Computed values

Within r2SCAN, SrTmNpO6 [P-31c, trigonal] is found to have a formation energy per atom of -3.22 eV atom⁻¹.
HfTa2Sb [Cmcm, orthorhombic] was studied in r2SCAN, where its formation energy per atom equals -0.32 eV atom⁻¹.
bismuth diselenide (BiSe2) [C2/m, monoclinic] was studied in rev-vdW-DF2, where its formation energy per atom equals -0.29 eV atom⁻¹.
Zn8S5Se2Te [P3m1, trigonal] was studied in PET-OMat-S (machine-learned potential), where its formation energy per atom equals -0.72 eV atom⁻¹.
LiCa3OsO6 [R-3c, rhombohedral] was studied in r2SCAN, where its formation energy per atom equals -2.52 eV atom⁻¹.
Within r2SCAN, CoNi4Ga5 [P4/mmm] is found to have a formation energy per atom of -0.33 eV atom⁻¹.
TlSr2NbO6 [P21/c, monoclinic] was studied in r2SCAN, where its formation energy per atom equals -2.60 eV atom⁻¹.
Within PBEsol, HfTiTe4 [Imma, orthorhombic] is found to have a formation energy per atom of -0.71 eV atom⁻¹.
LiTlCd2Br6 [C2/c, monoclinic] was studied in r2SCAN+rVV10, where its formation energy per atom equals -1.08 eV atom⁻¹.
Within r2SCAN, Ti2Rh9Ir [P4/mmm] is found to have a formation energy per atom of -0.45 eV atom⁻¹.
Within r2SCAN, YFeIn4 [Cmcm] is found to have a formation energy per atom of -0.20 eV atom⁻¹.
Within PBE+D3, ordoñezite (zinc antimonate) is found to have a formation energy per atom of -1.44 eV atom⁻¹.
Li2UBr6 [C2/m, monoclinic] was studied in r2SCAN+U, where its formation energy per atom equals -1.66 eV atom⁻¹.
Within r2SCAN, corrected for spin-orbit coupling, chalcopyrite copper aluminium ditelluride is found to have a formation energy per atom of -0.41 eV atom⁻¹.
Within LDA, cubic mercury difluoride (remark: doubtful: it includes the strain energy of another functional's geometry) is found to have a formation energy per atom of -1.61 eV atom⁻¹. Experiment gives it a formation enthalpy of -421 kJ/mol, or -1.45 eV/atom (cubic).
beta-tripotassium hexafluoroaluminate [I4/m, tetragonal] was studied in PBE, where its formation energy per atom equals -3.16 eV atom⁻¹. In the lab, K3AlF6 (I41/a) shows a formation enthalpy of -3358.1 kJ/mol.